Simulation summary

| Compound | Symmetry | Functional | Result |
|---|---|---|---|
| monoclinic Al1 N6 Sc2 Y3 | #12 | GGA-PBEsol | cell volume 295.1 Å³; number of formula units Z 2; volume per atom 12.30 Å³ |
| hexagonal Ge1 Pt1 Zr1 | #186 | r²SCAN | cell volume (12 atoms) 227.5 Å³; volume per atom 18.96 Å³ |
| triclinic Cs5 Cu3 S8 Sn2 | #1 | r²SCAN+rVV10 | cell volume 549.9 Å³; number of atoms in the cell 18 |
| CsTlFe2O4 | R-3 | r²SCAN+U | cell volume (hexagonal axes) 836.6 Å³; number of formula units Z 6; volume per atom 17.43 Å³ |